DFT results

We ran r²SCAN with HSE06 band edges on a cerium-for-bismuth substitution in tetragonal scheelite bismuth vanadate (optimal growth conditions for forming the defect) and found that its midgap formation energy is -0.03 eV.
We ran r²SCAN with HSE06 band edges on an arsenic-for-sulfur substitution in orthorhombic IrSbS (Pbca) (optimal growth conditions for forming the defect) and found that its midgap formation energy is 0.58 eV.
We ran r²SCAN with HSE06 band edges on F on O's site in AgIr(SO4)2 (C2/m) (site 4i at 0.29 0 0.89, in the growth that favours it most) and found that its midgap formation energy is 1.42 eV.
We ran r²SCAN with HSE06 band edges on C on O's site in wolframite-type MgWO4 (P2/c) (site 4g at 0.28 0.39 0.06, in the growth that favours it most) (remark: further charges may be stable) and found that its midgap formation energy is 3.75 eV.
When hydrogen in an interstitial position in monoclinic Ca<sub>5</sub>P<sub>8</sub> (C2/m) (optimal growth conditions for forming the defect) is calculated with r²SCAN with HSE06 band edges, the midgap formation energy is 1.13 eV.
When a nickel-for-zinc substitution in tetragonal Ba<sub>2</sub>ZnGe<sub>2</sub>O<sub>7</sub> (P-42<sub>1</sub>m) (optimal growth conditions for forming the defect) is calculated with r²SCAN with HSE06 band edges, the midgap formation energy is 0.45 eV.
When a cobalt-for-magnesium substitution in orthorhombic MgZnSe<sub>2</sub> (Pmn2<sub>1</sub>) (optimal growth conditions for forming the defect) is calculated with r²SCAN+rVV10 with HSE06 band edges, the midgap formation energy is 0.15 eV.
When a copper-on-indium antisite in tetragonal Cu<sub>2</sub>InAlTe<sub>4</sub> (I-4) (optimal growth conditions for forming the defect) is calculated with r²SCAN+rVV10 with HSE06 band edges, the midgap formation energy is 0.09 eV.
We ran r²SCAN with HSE06 band edges on iron in an interstitial position in rhombohedral aluminum fluoride (optimal growth conditions for forming the defect) and found that its midgap formation energy is 2.85 eV.
We ran r²SCAN with HSE06 band edges on a sulfur-for-fluorine substitution in tetragonal BaSr<sub>2</sub>F<sub>6</sub> (I4/mmm) (Wyckoff position 4d (0, 0.5, 0.25), growth conditions most favorable for the defect) (remark: further charges may be stable) and found that its midgap formation energy is 3.14 eV.
When a phosphorus self-interstitial in fibrous red phosphorus (P-1) (optimal growth conditions for forming the defect) is calculated with r²SCAN+rVV10 with HSE06 band edges, the midgap formation energy is 1.23 eV.
We ran r²SCAN+rVV10 with HSE06 band edges on a lithium-for-cadmium substitution in monoclinic CsCdAsSe<sub>3</sub> (P2<sub>1</sub>/c) (optimal growth conditions for forming the defect) (remark: further charges may be stable) and found that its midgap formation energy is -0.13 eV.
We ran r²SCAN with HSE06 band edges on a silicon-for-boron substitution in orthorhombic MgCoBO<sub>4</sub> (Pnma) (optimal growth conditions for forming the defect) and found that its midgap formation energy is 1.03 eV.
When Sb on In's site in InAl3Sb4 (P-43m) (in the growth that favours it most) is calculated with r²SCAN+rVV10 with HSE06 band edges (remark: further charges may be stable), the midgap formation energy is 1.47 eV.
We ran r²SCAN with HSE06 band edges on an oxygen self-interstitial in orthorhombic Zr<sub>3</sub>O<sub>3</sub>N<sub>2</sub> (Cmcm) (optimal growth conditions for forming the defect) and found that its midgap formation energy is 3.14 eV.
When Al on Si's site in BaSrMgSi2O7 (P21) (site 2a at 0.46 0.2 0.88, in the growth that favours it most) is calculated with r²SCAN with HSE06 band edges, the midgap formation energy is 0.66 eV.